Computed values

compound  space group  theory  basal-plane μ_p at 300 K [cm2/V·s]  c-axis hole mobility at 300 K [cm2/V·s]  in-plane averaged hole mobility μ_h (strained plane, T = 300 K) [cm2/V·s]  hole mobility μ_⊥ at 300 K (perpendicular to the strain plane) [cm2/V·s]
Ga3AlN3P  R3m  PBEsol on HSE06 bands with spin–orbit coupling  96.03  32.29  96.03  32.29